Compound & Symmetry & System & Functional & Remark & Result \\
\hline
Cs₄TeSeS₄ & Cm, no. 8 & - & WC & - & computed smallest direct gap 1.138 eV \\
Sr₂CaIn₂As₄ & C2/m, no. 12 & electron carriers & r2SCAN with spin–orbit coupling & The undoped crystal's own electrons and holes change the coefficient by 10 μV/K or more up to 10¹⁸ per cm³ at 600 K and up to 10¹⁹ at 900 K, and the second set's often at heavier doping and lower temperature too. Those values hang on the gap, and on giving electrons and holes the same relaxation time. r2SCAN usually makes a gap too narrow. HSE06 gives these bands a gap of 0.73 eV & highest power factor over relaxation time (with a coefficient of at least 100 microvolt per K, 300 K) 4.7 ×10¹⁰ W/(m K² s) \\
amorphous Ge₂₃Te₁₉Se₅₈ (at.%) & - & - & r2SCAN with HSE06's shift & a learned potential made the glass & refractive index at 1550 nm 2.847 \\
SrCuSn2 & Cmcm & - & r2SCAN & - & bulk modulus 55 GPa \\
amorphous Si₀.₅₉Sr₀.₃₄B₀.₀₇O₁.₃₀₆N₀.₂₁₃ & - & - & r2SCAN+rVV10 & a learned potential made the glass & density 3.304 g/cm³; Young's modulus 71.517 GPa; mean coordination of the cations 4.905; mean bond length 2.098 Å; formation energy -2.822 eV/atom \\
Ca₃SnSe₄(110) & P4/mmm, no. 123 & 5.9 Å thick film & HSE06 & - & surface electron affinity 2.29 eV \\
BaAg₂GeAs & I4mm, no. 107 & - & r2SCAN & - & absorption of a small sphere in water (400 to 700 nm) 15 μm²/μm³; absorption of a small sphere in water (700 to 1350 nm) 9.9 μm²/μm³ \\
SrAu₃In₄ & P4/mmm, no. 123 & - & r2SCAN & - & states at the Fermi level per eV per atom of its element (Sr 4d) 0.38; states at the Fermi level per eV per atom of its element (Au 5d) 0.080; states at the Fermi level per eV per atom of its element (In 5s) 0.079; states at the Fermi level per eV per atom of its element (In 5p) 0.40 \\